r²SCAN+rVV10 predicts that the LaRh(010)/trigonal La₂O₃(0001) interface (remark: this method failed a lab check: work of separation) has a work of separation of 0.88 J/m².
r²SCAN+rVV10 predicts that the NbP(103)/MoC(10-10) interface has a work of separation of 3.33 J/m², a shortest distance across of 1.77 Å and a contact potential of -0.35 eV.
r²SCAN+rVV10 gives the Fe₃Al(110)/AlGaAs₂(100) [zincblende (110)] interface (remark: this method failed a lab check: work of separation) a work of separation of 2.30 J/m².
r²SCAN+rVV10 gives the AlAs(110)/RbHoSe₂(10-11) interface a work of separation of 0.408 J/m², a shortest distance across of 2.43 Å and an interface dipole of 1.97 eV.
r²SCAN+rVV10 predicts that the HfRu(110)/Bi₂MoO₆(100) interface (remark: this method failed a lab check: work of separation) has a work of separation of 2.96 J/m².
r²SCAN+rVV10 predicts that Bi(0001) on LiNbO3(11−20) (lithium niobate structure) (remark: this method failed a lab check: a work of adhesion's change between two substrates) has a work of separation of 0.330 J/m², a work of adhesion (at most twice the metal's surface energy) of 0.327 J/m² and a contact angle of 87.0 degrees.
r²SCAN+rVV10 gives the rhombohedral Al₂O₃(01-12)/MgCN₂(01-12) interface a work of separation of 0.94 J/m², a shortest distance across of 2.04 Å and an interface dipole of 1.04 eV.
r²SCAN+rVV10 gives the Na₃PaF₈(001)/ZnAl₂Se₄(100) interface a work of separation of 0.152 J/m², a shortest distance across of 3.24 Å and an interface dipole of -0.464 eV.